First-principles data

* KBi<sub>2</sub>CuS<sub>4</sub> [No. 11]: DFT-r2SCAN density 5.31 g/cm3, ΔE vs. competing phases 34 meV/atom, cohesive energy of the solid 3.25 eV per atom
* Lu<sub>2</sub>MgO<sub>4</sub> [No. 227]: DFT-r2SCAN enthalpy of formation -3.47 eV per atom
* Al<sub>2</sub>PAs [No. 156], +3.6% biaxial strain in the (0001) plane: DFT-PBEsol out-of-plane strain ε<sub>⊥</sub> for the (0001) orientation -1.710 %
* K<sub>4</sub>V<sub>13</sub>O<sub>8</sub>F<sub>14</sub> [No. 65]: r²SCAN+U density 4.09 g/cm3, ΔE vs. competing phases 37 meV/atom